{"formula": "Rb2SiS3", "sg": "C2/m", "xc": "r²SCAN+rVV10", "elastic tensor component C11 [GPa]": 38.3, "elastic tensor component C12 [GPa]": 5.7, "elastic tensor component C13 [GPa]": 15.5, "elastic tensor component C22 [GPa]": 47.9, "elastic tensor component C23 [GPa]": 9.4, "elastic tensor component C33 [GPa]": 46.2}